compound; space group; system; theory; remark; result
orthorhombic calcium zirconate; Pnma; N_O center, site 8d at 0.2 0.56 0.7, in the growth that favours it most; r2SCAN with HSE06 band edges; -; "formation energy at the VBM for charge state +3 -3.15 eV; formation energy at the VBM for charge state +2 -1.59 eV; formation energy at the VBM for charge state 0 2.26 eV; formation energy at the VBM for charge state -1 4.46 eV"
monoclinic K3 O3 S1 V1; P21/m; O_S center, in the growth that favours it most; r2SCAN with HSE06 band edges; -; formation energy at the VBM for charge state 0 0.24 eV
monoclinic K2 S2 Se1 Th1; C2/m; F_S center, in the growth that favours it most; r2SCAN+rVV10 with HSE06 band edges; further charges may be stable; "formation energy at the VBM for charge state +1 -2.11 eV; formation energy at the VBM for charge state 0 1.04 eV"
Ruddlesden-Popper SrLa2Al2O7; -; Y_Sr center, in the growth that favours it most; r2SCAN with HSE06 band edges; further charges may be stable; "formation energy at the VBM for charge state +1 -2.97 eV; formation energy at the VBM for charge state 0 1.39 eV"
rhombohedral Bi2 O6 Zn1 Zr1; R3; H_i center, in the growth that favours it most; r2SCAN with HSE06 band edges; -; "formation energy at the VBM for charge state +1 -1.57 eV; formation energy at the VBM for charge state -1 4.49 eV"
Al8SbAs7; F-43m; interstitial Sb, in the growth that favours it most; r2SCAN with HSE06 band edges; -; "formation energy at the VBM for charge state +3 2.85 eV; formation energy at the VBM for charge state +2 3.21 eV; formation energy at the VBM for charge state +1 3.14 eV"
benitoite-type BaSi4O9; -; P_Si center, site 6k at 0.45 0.03 0.25, in the growth that favours it most; r2SCAN with HSE06 band edges; -; "formation energy at the VBM for charge state +1 -2.28 eV; formation energy at the VBM for charge state -1 7.37 eV"
monoclinic C11H13ClN2O2; P21; F_O center, site 2a at 0.41 0.21 0.93, in equilibrium with the phases into which the crystal would decompose; r2SCAN+rVV10 with HSE06 band edges; -; "formation energy at the VBM for charge state +1 1.54 eV; formation energy at the VBM for charge state 0 2.73 eV; formation energy at the VBM for charge state -1 6.07 eV"